CaCoAlSi₂ [I4̄m2]
functional: MACE-MPA-0 (machine-learned potential)
cell volume: 163.1 Å³
number of formula units Z: 2

CdAsP [Pna21]
functional: r²SCANh
cell volume: 301.8 Å³
number of atoms in the cell: 12

CdHg3STe3 [Pmm2]
functional: SevenNet-0 (machine-learned potential)
cell volume: 273.1 Å³
number of formula units Z: 1
volume per atom: 34.14 Å³

hexagonal K₃Bi [P6₃/mmc]
functional: DFT (PBE)
cell volume: 373.4 Å³
number of atoms in the cell: 8

Mg2Zn [P-62m]
functional: DFT (PBE)
cell volume: 117.8 Å³
number of formula units Z: 2

Na₂Cu₅S₅ [R3m]
functional: DFT (r2SCAN)
cell volume (hexagonal axes, 36 atoms): 614.2 Å³
volume per atom: 17.06 Å³

LaRhCu [Pnma]
functional: DFT (r2SCAN)
cell volume (12 atoms): 234.5 Å³
volume per atom: 19.54 Å³

CsRbNi₉In₁₁ [R3m]
functional: r²SCAN+rVV10
cell volume (hexagonal axes): 1383 Å³
number of formula units Z: 3

FeGa2S5 [Pmn21]
functional: r²SCAN+rVV10
cell volume (80 atoms): 1465 Å³

Ru₈Al [I4/mmm]
functional: PET-OMat-S (machine-learned potential)
cell volume (Z = 2): 253.3 Å³

NbRuPtIr [P4mm]
functional: DFT (PBEsol)
cell volume: 59.74 Å³
number of atoms in the cell: 4
volume per atom: 14.93 Å³

CaNb₂O₆ [C2/m]
functional: DFT (PBEsol)
cell volume (18 atoms): 245.5 Å³